First-principles data

Compound; Symmetry; Method; Remark; Result
Tl2ZnSnTe4; I-42m, tetragonal; r2SCAN+rVV10; -; "m_e* (∥ ab) 0.22 m_0; electron mass parallel to the c-axis 0.16 m_0"
Na2SrP4O12; P4/nbm, tetragonal; r2SCAN shifted to the HSE06 gap; -; "static refractive index n(0) 1.57; optical permittivity ε_opt 2.47; refractive index n (λ = 589 nm) 1.58; Δn(λ → ∞) 0.012; birefringence (λ = 589 nm) 0.012; ν_d 83"
Cs3InP2; Ibam, orthorhombic; MACE-MPA-0 (machine-learned potential); -; minimum optical phonon frequency ω_min at the Γ point (imaginary modes negative) 29.29 cm^-1
CsRb2LaF6; C2/m; r2SCAN shifted to the HSE06 gap; -; "photon energy at which the direct absorption coefficient reaches 1 μm⁻¹ 8.09 eV; theoretical absorption edge offset above E_g 0.50 eV; photon energy at which the direct absorption coefficient reaches 10 μm⁻¹ 9.08 eV; optical absorption coefficient for vertical transitions at a wavelength of 589 nm 0.00 per μm; ideal solar conversion efficiency of a 0.5 micron thick PV cell without phonon-assisted absorption 0.0 %"
NaCaBiF6; P3, trigonal; r²SCAN; -; "ΔE_hull 0.0 meV per atom; energy of cohesion 4.45 eV atom⁻¹; ρ_calc 5.56 g/cm³; formation enthalpy with spin-orbit coupling -3.191 eV atom⁻¹"
Ba2BiSbS5; Cmc21; r2SCAN+rVV10; -; DOS at E_F with SOC 0.03 per eV per atom
Pd3Pt2Zn3; Immm, orthorhombic; r²SCAN; -; "L* value 83; CIELAB a* -1; b* (CIELAB color) 4; C*_ab 4"
HgVSe2; P6_3/mmc, hexagonal; r2SCAN+rVV10; -; V-site μ_spin magnitude (incl. SOC) 1.04 Bohr magnetons
Ba3La3YSe8; R-3m, rhombohedral; r2SCAN+rVV10; -; "L* value 41; CIELAB a* 1; b* (CIELAB color) -12; C*_ab 12"
Ba15VP48; P1, triclinic; r2SCAN+rVV10; -; atomic volume 24.7 Å3/atom
CaHfNi2Al4; Amm2; r²SCAN; -; "shortest Ni–Al distance 2.41 Å; shortest Hf–Ni distance 2.68 Å; shortest Ca–Ni distance 2.70 Å"
amorphous Fe57B20W13Co10; -; r²SCAN; a learned potential made the glass; density d 9.59 g/cm³
double perovskite Ba2ScTaO6; Fm-3m; r²SCAN; -; "principal EFG component V_zz at the Ba site 0.00 ×10²¹ V/m²; principal EFG component V_zz at the Sc site 0.00 ×10²¹ V/m²; principal EFG component V_zz at the Ta site 0.00 ×10²¹ V/m²; principal EFG component V_zz at the O site 0.54 ×10²¹ V/m²; O quadrupolar asymmetry parameter η_Q 0.00; O quadrupolar coupling constant C_Q (absolute value) 0.333 MHz"
ZnSi2PN5; Cm; HSE; -; theoretical smallest valence-to-conduction band separation at the same k-point 4.17 eV
Cs3Ca2CuCl9; C2/m, monoclinic; r2SCAN+rVV10; -; "ΔE_hull 27 meV per atom; energy of cohesion 3.77 eV atom⁻¹; ρ_calc 3.36 g/cm³"
BiNbO4; P2/c, monoclinic; MACE-MPA-0 (machine-learned potential); -; E_form -2.24 eV atom⁻¹
C16H12CoN2O4; Cc; r2SCAN+rVV10; -; stiffness coefficient c46 -3.0 GPa
KAuPuS3; Cmcm; r2SCAN+rVV10 shifted to the HSE06 gap; -; "theoretical absorption edge offset above E_g 0.16 eV; photon energy at which the direct absorption coefficient reaches 10 μm⁻¹ 1.70 eV; optical absorption coefficient for vertical transitions at a wavelength of 589 nm 39 per μm; ideal solar conversion efficiency of a 0.5 micron thick PV cell without phonon-assisted absorption 27.3 %"
Ti3Bi; Cmcm; r²SCAN; -; density of electronic states at ε_F 0.68 per eV per atom
BaAu2Ga; Pmmn; r²SCAN; -; "400–700 nm absorption cross section per volume of a sphere in water in the small-particle limit 26 μm²/μm³; 700–1350 nm absorption cross section per volume of a sphere in water in the small-particle limit 4.7 μm²/μm³"
Cs3AuBrF; P2_1/m, monoclinic; r2SCAN+rVV10; -; "shortest Cs–F distance 2.69 Å; shortest Cs–Br distance 3.52 Å; shortest Cs–Au distance 3.57 Å"
BaGa3Al4; P4/mmm; HSE; -; density of electronic states g(E) within roughly 0.2 eV on either side of the Fermi level 0.197 states/eV per atom
Pmn21 WTe2(001) on I41/a HfGeO4(112); -; r2SCAN+rVV10 with HSE06 band edges; this method failed a lab check: a barrier's change between two metals on one substrate; "E_c − E_F at the interface 2.92 eV; E_F − E_v at the interface 3.32 eV"
Cs2VF6; Immm, orthorhombic; r2SCAN+U and HSE06; -; ε(0) 5.5